Calculated properties

According to r²SCAN, hexagonal MgAu2Al (space group P63/mmc) has a C11 of 192 GPa, a C12 of 88.3 GPa, a C13 of 70.5 GPa, a C33 of 172 GPa and a C44 of 43.0 GPa.
According to r²SCAN, monoclinic CaB8O11(OH)4 (space group P21) has a C44 of 53.2 GPa, a C55 of 33.4 GPa, a C66 of 12.6 GPa, a C15 of -3.7 GPa, a C25 of -8.8 GPa and a C35 of -3.6 GPa.
At the r2SCAN+U level, trigonal FePtGaO6 (space group P-31c) shows a C11 of 338 GPa, a C12 of 147 GPa, a C13 of 129 GPa, a C33 of 216 GPa, a C44 of 83.9 GPa and a C15 of -14.7 GPa.
According to r²SCAN, tetragonal TaMn2Al5 (space group I4/mmm) has a C11 of 224 GPa, a C12 of 70.1 GPa, a C13 of 59.1 GPa, a C33 of 182 GPa, a C44 of 114 GPa and a C66 of 120 GPa.
According to r²SCAN, monoclinic Ba2Sr4Ca5 (space group C2/m) has a C11 of 25.2 GPa, a C12 of 6.7 GPa, a C13 of 4.1 GPa, a C22 of 27.1 GPa, a C23 of 6.9 GPa and a C33 of 23.5 GPa.
According to r²SCAN, La4Rh3Cu (space group Pmm2) has a C44 of 31.9 GPa, a C55 of 11.9 GPa and a C66 of 16.6 GPa.
At the r²SCAN level, monoclinic zinc succinate (space group C2) shows a C44 of 12.6 GPa, a C55 of 20.6 GPa, a C66 of 21.8 GPa, a C15 of 22.4 GPa, a C25 of 2.9 GPa and a C35 of 16.0 GPa.
At the r²SCAN level, CaTa2O3(PO4)2 (space group C2/c) shows a C46 of 12.2 GPa.
At the r2SCAN+rVV10 level, monoclinic AgW2O2F9 (space group P2/c) shows a C44 of 11.0 GPa, a C55 of 12.5 GPa, a C66 of 9.8 GPa, a C15 of 2.4 GPa, a C25 of -1.9 GPa and a C35 of 1.8 GPa.
According to r²SCAN, hexagonal Zn2Sn3O8 (space group P63mc) has a C11 of 308 GPa, a C12 of 131 GPa, a C13 of 85.2 GPa, a C33 of 153 GPa and a C44 of 29.6 GPa.
At the r²SCAN level, Cu2ZnSiTeS3 (space group Cm) shows a C11 of 139 GPa, a C12 of 36.5 GPa, a C13 of 61.7 GPa, a C22 of 121 GPa, a C23 of 63.6 GPa and a C33 of 106 GPa.
At the r2SCAN and HSE06 level, EuAl3(BO3)4 (space group C2) shows a C11 of 293 GPa, a C12 of 187 GPa, a C13 of 136 GPa, a C22 of 388 GPa, a C23 of 128 GPa and a C33 of 288 GPa.